Calculated properties

With r2SCAN+rVV10, we obtain for orthorhombic CdSr₂SbP [No. 36] a volume of 30.0 Å³/atom.